Q: What does MS-B86bl give for Mg$_4$AuCu$_2$Al (C2/m, no. 12) (+2.25% shear strain between [100] and [010])?
A: The calculated band gap is 0.00 eV.

Task: estimate the r2SCAN+rVV10 result for InSiTe$_3$ (R$\bar{3}$, no. 148).
Answer: volume 31.3 Å³ per atom

Task: estimate the DFT-r2SCAN result for Ba$_{13}$Nb$_{14}$O$_{42}$ (P$\bar{1}$, no. 2).
Answer: elastic constant (C24) 9.8 GPa, elastic constant (C25) 5.8 GPa, elastic constant (C26) 12.2 GPa, elastic constant (C34) -17.9 GPa, elastic constant (C35) 1.2 GPa and elastic constant (C36) 2.9 GPa

Task: estimate the DFT-r2SCAN result for CaRu$_2$Zn$_2$C (P4/mmm, no. 123).
Answer: elastic constant (C11) 326 GPa, elastic constant (C12) 80.0 GPa, elastic constant (C13) 89.0 GPa, elastic constant (C33) 171 GPa, elastic constant (C44) 49.7 GPa and elastic constant (C66) 86.4 GPa

Task: estimate the DFT-HSE06 result for Sr9Ag2Cd4O14 (C2/m).
Answer: calculated band gap 2.83 eV

Q: What does DFT-HSE06 give for MgFe$_3$Cr$_8$O$_{16}$ (P$\bar{4}$m2, no. 115)?
A: The sizes of the largest moments within atomic spheres (Fe) is 3.33 μB and the sizes of the largest moments within atomic spheres (Cr) is 2.48 μB.

Q: What does DFT (LDA) give for MgHgSn2As2P2 (C2) (remark: doubtful: the gap is so narrow that the bands may be inverted)?
A: The hole mass (harmonic mean over directions) is 0.457 m_e.

Task: estimate the WC result for Co$_6$SiGe (Fm$\bar{3}$m, no. 225).
Answer: net magnetic moment 0.71 μB per atom

Q: What does r2SCAN+U give for Sm2CoMnO6 (P21/c)?
A: The electrons per atom (filled shells, O 2p) is 5.0 and the band centre from the valence band top (filled shells, O 2p) is -2.94 eV.

Task: estimate the DFT-r2SCAN result for the Ti$_2$FeNiSb$_2$(01$\bar{1}$2) surface (R3m, no. 160) (outermost layer 2 Sb, subsurface FeNi, from the bulk band edges).
Answer: surface electron affinity 3.82 eV

Task: estimate the HSE06+D3 result for C$_{18}$H$_{16}$Cl$_2$N$_4$Pd (P$\bar{1}$, no. 2) (at 1.5 GPa).
Answer: calculated smallest direct gap 4.239 eV

Task: estimate the DFT-r2SCAN result for SrPdPtIn$_5$ (Imm2, no. 44).
Answer: nearest neighbours (Pd–In) 2.62 Å, nearest neighbours (Pt–In) 2.64 Å and nearest neighbours (Sr–Pt) 3.46 Å

Q: What does optB88-vdW give for Sr2TeI2 (R-3m)?
A: The mean electron effective mass is 0.62 electron masses.

Task: estimate the DFT-r2SCAN result for hexagonal YPdAl (P-62m).
Answer: mean Bader charge (Y) 1.65 e, mean Bader charge (Pd) -2.38 e and mean Bader charge (Al) 0.72 e

Q: What does r2SCAN+rVV10 give for C$_{17}$H$_{11}$Cl$_2$N$_3$Zn (P$\bar{1}$, no. 2)?
A: The electrons per atom (filled shells, Zn 3d) is 10, the band centre from the valence band top (filled shells, Zn 3d) is -5.35 eV, the electrons per atom (filled shells, C 2p) is 2.7, the band centre from the valence band top (filled shells, C 2p) is -5.16 eV, the electrons per atom (filled shells, N 2p) is 3.6 and the band centre from the valence band top (filled shells, N 2p) is -4.54 eV.

Q: What does DFT-r2SCAN give for tetragonal zircon BiVO$_4$ (I4$_1$/amd, no. 141)?
A: The band gap's slope at 300 K is -0.47 meV/K, the band gap's zero point shift is -371 meV, the band gap's shift at 300 K is -451 meV, the band gap's change from 0 to 300 K is -80 meV and the mean electronic permittivity is 5.30.

Task: estimate the r2SCAN+rVV10 result for NiBi$_2$ (Pnma, no. 62).
Answer: field gradient Vzz (Ni) -1.26 ×10²¹ V/m², field gradient's asymmetry (Ni) 0.35, quadrupole coupling size (Ni) 4.92 MHz and highest NQR line (Ni) 2.51 MHz

Q: What does r2SCAN+U+rVV10 give for CoMn$_2$O$_6$ (C2/m, no. 12)?
A: The electron mass (along b) is 0.71 m_e, the electron mass (at 2° from a) is 1.2 m_e and the electron mass (at 2° from the normal to the ab plane) is 2.4 m_e.

Q: What does DFT-HSE06 give for Hf$_2$CuPd (Fm$\bar{3}$m, no. 225)?
A: The calculated band gap is 0.00 eV.

Task: estimate the r2SCAN+rVV10 result for K$_4$InBr$_4$Cl (I4/m, no. 87).
Answer: electron density of states mass 5.4 m_e, effective density of conduction states at 300 K 3.1e+20 per cm³, distance to the next conduction band 0.47 eV, hole mass 1.3 m_e, hole density of states mass 3.7 m_e and effective density of valence states at 300 K 1.8e+20 per cm³

Task: estimate the r2SCAN+U result for MnCr$_2$F$_8$ (I$\bar{4}$2m, no. 121).
Answer: mean spins with what they induce (Mn) 5 μB and mean spins with what they induce (Cr) 3 μB

Q: What does DFT-r2SCAN give for BaGeN2 (I-42d) (remark: has imaginary modes)?
A: The most imaginary phonon frequency is -39 cm-1 and the highest phonon frequency is 793 cm-1.

Q: What does r2SCAN+rVV10 give for beta-Pb$_3$(PO$_4$)$_2$?
A: The energy above hull is 5 meV/atom, the cohesive energy is 5.12 eV/atom, the density is 7.78 g/cm³ and the formation energy with spin-orbit coupling is -2.021 eV/atom.
In experiments on Pb3(PO4)2 (C2/c), the formation enthalpy is -620.3 kcal/mol (single crystal, 298 K). In experiments on Pb3(PO4)2 (low-temperature monoclinic, C2/c), the density is 7.43 g/cm³ (single crystal, X-ray density).

Task: estimate the DFT-PBEsol result for Sr2CoZnO2Se2 (P3m1) (remark: not the ground state).
Answer: volume 19.6 Å³ per atom

Task: estimate the r2SCAN+U result for Ca$_2$AgCoF$_8$ (Cmmm, no. 65).
Answer: mean Bader basin volume (Ag) 18.3 Å³, mean Bader basin volume (Ca) 11.9 Å³, mean Bader basin volume (Co) 8.1 Å³ and mean Bader basin volume (F) 15.5 Å³

Task: estimate the r2SCAN+D3(BJ) result for ZrTi3S4Se4 (Cm) (remark: doubtful: the gap is so narrow that the bands may be crossed or inverted).
Answer: calculated band gap 0.05 eV

Q: What does DD-r2SCANH with spin-orbit coupling give for ZrSeS (P3m1, no. 156) (on the r2SCAN+rVV10 structure)?
A: The calculated band gap is 1.32 eV.
As measured, ZrSeS (P-3m1) has a band gap of 1.46 eV (single crystal, n-type, approximate).

Task: estimate the DFT-HSE06 result for the Ti$_3$MoRh$_2$(110) surface (P4/mmm, no. 123) (4.4 Å film) (remark: doubtful: it includes the strain energy of another functional's geometry).
Answer: surface energy 2.30 J/m²

Task: estimate the WC result for Zr$_2$AlIn (Pmmm, no. 47).
Answer: density of states within about 0.2 eV of the Fermi level 0.747 states/eV per atom and mean Fermi velocity 3.941 10⁵ m/s

Q: What does Boltzmann equation in r2SCAN give for K$_6$GeO$_4$(SO$_4$) (P2$_1$, no. 4) (temperature: 300)?
A: The mean width of the phonons, as a share of their frequency, at 300 K by the Boltzmann equation in r2SCAN is 30.15 %.

Q: What does DFT-r2SCAN give for the Co$_8$Pt$_3$(31$\bar{2}$) surface (C2/m, no. 12)?
A: The work function is 5.02 eV.

Q: What does DFT-r2SCAN give for PtSi (I4/mcm)?
A: The states at the Fermi level is 0.15 per eV per atom.